DFT results

Fr₆Br₃Cl₂ (C2/m) was studied in r²SCAN+rVV10, where its interstitial electron count per f.u. equals 0.28.